formula & space group & method & Al 3p PDOS per atom integrated over occupied states & centroid of the occupied Al 3p PDOS (E$_F$ = 0) [eV] \\
\hline
La$_2$MgCu$_4$Al$_3$ & P$\bar{4}$m2, tetragonal & DFT-r2SCAN & 2.6 & -2.22 \\